GW (G₀W₀@r²SCAN) run on SrPt4P6 (space group C2/c) finished: theoretical band gap E_g = 0.73 eV